MnTiF6 [R-3] by hybrid DFT (HSE06) (remark: other calculations of this phase find no net moment) => magnetic moment 5.00 μB per formula unit
RuAg3Co2 [P3m1] by mTASK (remark: another spin order may be lower) => magnetic moment 5.39 μB per formula unit
tetragonal MnCuZn6 [#123] by DFT (r2SCAN) => total spin moment 3.42 μB/formula unit
InTe2 [P-3m1] by r2SCAN+rVV10 => total magnetic moment 0.00 μB/formula unit
tetragonal Fe3N2 [#139] by rev-vdW-DF2 (remark: not the ground state) => net moment 0.00 μB/formula unit
orthorhombic V12Si3P [#47] by DFT (r2SCAN) => net moment per formula unit 1.74 μB
tetragonal GdZrH4 [#123] by DFT (r2SCAN) => total spin moment 7.12 μB per formula unit
triclinic NaAu(SeO3)2 [#2] by hybrid DFT (HSE06) => magnetic moment 0.00 μB per formula unit
monoclinic Lu7BiMo4O24 [#3] by r2SCAN+U => total spin moment 0.00 μB per formula unit
orthorhombic Li4SnSe4 [#62] by r2SCAN+rVV10 => total magnetic moment 0.00 μB/formula unit
trigonal NbCrN2 [#156] by DFT (r2SCAN) (remark: another spin order may be lower) => net moment 1.57 μB per formula unit
cubic Sr2LaFeO6 [#225] by PBEsol+SOC (remark: not the ground state) => magnetic moment per formula unit 3.00 μB
trigonal NiU2O6 [#150] by r2SCAN+U => total magnetic moment 0.67 μB per formula unit
tetragonal Co3P2O9 [#108] by DFT (r2SCAN) (remark: another spin order may be lower) => total magnetic moment 3.00 μB/formula unit
TiFe2Ga5 [I4/mmm] by DFT (r2SCAN) (remark: another spin order may be lower) => magnetic moment per formula unit 4.78 μB
trigonal Li2MnF6 [#163] by HSE03 (remark: another spin order may be lower) => magnetic moment per formula unit 3.00 μB
hexagonal La5Sn3 [#193] by DFT (r2SCAN) => net magnetic moment 2.90 μB/formula unit
orthorhombic RbCuF3 [#55] by DFT (r2SCAN) => net moment per formula unit 0.00 μB
HfTiV2O8 [P1] by SCAN (remark: another spin order may be lower) => magnetic moment 2.00 μB/formula unit
monoclinic Ca2MnBiO6 [#12] by AM05 (remark: other calculations of this phase find no net moment) => net moment per formula unit 2.90 μB
monoclinic NiSc2S4 [#12] by PBEsol+U+SOC (remark: not the ground state) => magnetic moment 0.00 μB per formula unit
La3As4 [C2/m] by r2SCAN+rVV10 => total spin moment 0.00 μB per formula unit
rhombohedral TiV2Co6Ni3 [#166] by DFT (PBE) (remark: another spin order may be lower) => total magnetic moment 3.53 μB per formula unit
monoclinic Ca2CdTe3 [#9] by r2SCAN+rVV10 => net magnetic moment per formula unit 0.00 μB
monoclinic BaSc4Te6 [#10] by DFT (r2SCAN) => magnetic moment 0.00 μB/formula unit
Pt2HfAl [Fm-3m] by DFT (r2SCAN) => net moment 0.00 μB/formula unit
rhombohedral Sc2TiB4N [#160] by DFT (r2SCAN) => total spin moment 0.00 μB per formula unit
monoclinic Na2CaNb3N6 [#12] by DFT (PBEsol) => total magnetic moment per formula unit 0.00 μB
tetragonal MnTa2O6 [#136] by r2SCAN+U => total magnetic moment 0.00 μB per formula unit
tetragonal GeSi7C8 [#115] by hybrid DFT (HSE06) => total magnetic moment per formula unit 0.00 μB
monoclinic GeNb2Te4 [#10] by r2SCAN+rVV10 => magnetic moment 0.00 μB/formula unit
rock-salt RbI [#225] by DFT (r2SCAN) => magnetic moment 0.00 μB per formula unit